{"compound": "orthorhombic RuO2", "space_group": "Pbcn, No. 60", "method": "r2SCAN+rVV10", "luminous transmittance in daylight (10 nm film) [%]": 59, "quasi-static Q_LSPR (−ε1/ε2) at 1550 nm": 0.00, "reflectance at 1550 nm [%]": 62, "polarization contrast in reflectance at 1550 nm [points]": 6}